Computed values

At the r2SCAN meta-GGA level, CaLaGa (space group P6$_{3}$/mmc) shows an absorption of a small sphere in water (400 to 700 nm) of 18 μm²/μm³ and an absorption of a small sphere in water (700 to 1350 nm) of 4.2 μm²/μm³.